Computed values

DFT-r2SCAN run on GaCa₆N₅ (P6₃/mcm) finished: energy spacing of the two uppermost valence bands = 0.00 eV
DFT-r2SCAN run on YFe2CP (Cmcm) finished: bulk modulus = 136 GPa
DFT-r2SCAN run on PtEr (Pnma) finished: 5d orbital population per Er atom (occupied states) = 2.0, mean energy of the filled erbium 5d states measured from the Fermi level = -2.92 eV, 5d orbital population per Pt atom (occupied states) = 9.0, mean energy of the filled platinum 5d states measured from the Fermi level = -3.53 eV
DFT-r2SCAN run on MgZn3 (R-3m) finished: volume per atom = 15.9 Å3/atom
DFT-r2SCAN run on Ag₂TbGdS₄ (Cmm2) finished: electron effective mass along [001] = 0.39 m_e, electron mass parallel to the b-axis = 0.53 m_e, electron m* (∥ a) = 0.59 m_e
DFT-r2SCAN run on Sn₅Pt₃La₂ (Cmc2₁) finished: mass density = 10.49 g cm⁻³, energy above the lowest-energy combination of other phases = 30 meV per atom, E_coh per atom = 4.99 eV/atom, electronic DOS g(EF) = 0.23 per eV per atom
AM05 run on AuNi₂CuN (P4/mmm) finished: volume per atom = 11.0 Å3/atom
DFT-r2SCAN run on UNa₄O₅ (I4/m) finished: minimum uranium–oxygen bond distance d_min = 2.02 Å, minimum sodium–oxygen bond distance d_min = 2.33 Å
a hydrogen-like model (on r2SCAN+rVV10's band mass) run on 2H-tungsten(IV) selenide, As_Se defect (remark: a hydrogen-like estimate) finished: defect acceptor level above the valence band edge = 0.09 eV, depth of the defect's deepest level from the nearer band edge = 0.09 eV
r2SCAN+U run on Mn₂NaH₂Si₃BO₁₁(001) surface (P1̄), terminated by H (out of NaH), with O, B, O, HO, O, O, Na (out of NaH), Si, Si and O beneath finished: offset of the empty surface band minimum below the bulk CBM = 0.14 eV, mean of the two principal surface stresses (tension positive) = 0.7 N/m
WC run on Ga4Al2N3AsP2 (R3) finished: electronic density of states near the Fermi level (within about 0.4 eV) = 0.083 states/eV per atom
r2SCAN+U run on VCrO₃ (R3̄) finished: modulus of rigidity = 109 GPa, E-modulus = 281 GPa